Computed values

At the r²SCAN level, Co4Al5Si (No. 12) shows a work of adhesion to Ru(0001) by r2SCAN of 4.01 J/m², an energy of the interface with Ru(0001) by r2SCAN of 0.72 J/m² and a wetting ratio with Ru(0001) by r2SCAN of 0.713.